Computed values

| Formula | Symmetry | Method | Result |
|---|---|---|---|
| Mg2Gd3In | Cmmm | DFT-PBEsol | unit-cell volume (Z = 2) 319.9 Å³ |
| Bi12TiO20 | I23 | SCAN | unit cell volume 1054 Å³; number of formula units Z 2 |
| BeF2 | Ia-3d | r2SCAN0 | volume of the unit cell 830.2 Å³; number of atoms in the cell 72 |
| ScTiN2 | R-3m | DFT-r2SCAN | cell volume V (hexagonal axes) 123.6 Å³; number of atoms in the cell 12 |
| Cr3MnSn2 | P4mm | DFT (LDA) | unit cell volume 80.91 Å³; number of atoms in the cell 6 |
| Ba5SrMg2Si4O16 | C2/m | DFT-r2SCAN | unit cell volume 785.1 Å³; number of formula units Z 2 |
| Ca3Ga3Ge2SbO14 | P321 | SG4 | unit cell volume (Z = 1) 291.3 Å³ |
| dicobalt nitride (Co2N) | Pnnm | DFT-r2SCAN | unit cell volume 53.35 Å³; number of atoms in the cell 6; volume per atom 8.892 Å³ |